Calculated properties

## LaTaC2 (space group Pnma)
r2SCAN results
bulk modulus: 151 GPa

## Pd<sub>2</sub>Pt<sub>5</sub>Al (space group Pbam, No. 55)
r2SCAN results
mean Bader charge (Pd): -0.07 e
mean Bader charge (Pt): -0.40 e
mean Bader charge (Al): 2.14 e

## Mo<sub>4</sub>N<sub>3</sub> (space group Cmmm, No. 65)
PET-OMAD-S (machine-learned potential) results
remark: without LO-TO splitting
highest zone-center phonon: 636 cm⁻¹

## PbTe<sub>2</sub> (space group Pa-3, No. 205)
sX-LDA results
calculated smallest direct gap: 0.633 eV